{"formula": "PTeO4F", "sg": "No. 9", "xc": "r²SCAN", "net moment per formula unit [μB]": 0.00}
{"formula": "AgGa5S8", "sg": "No. 81", "xc": "HSE", "net moment per formula unit [μB]": 0.00}
{"formula": "Ga3O3(AsO4)", "sg": "R3m", "xc": "r2SCANh", "net moment per formula unit [μB]": 0.00}
{"formula": "Sc3SbS", "sg": "No. 15", "xc": "r2SCAN+rVV10", "net moment per formula unit [μB]": 0.00}
{"formula": "Ta2MnOs", "sg": "No. 123", "xc": "WC", "net moment per formula unit [μB]": 0.22}
{"formula": "BeBP3O10", "sg": "No. 4", "xc": "r2SCAN+rVV10", "net moment per formula unit [μB]": 0.00}
{"formula": "Y5B", "sg": "I4/m", "xc": "r²SCAN", "net moment per formula unit [μB]": 0.00}
{"formula": "CoFe", "sg": "Cmme", "xc": "revPBE", "remark": "another spin order may be lower", "net moment per formula unit [μB]": 4.36}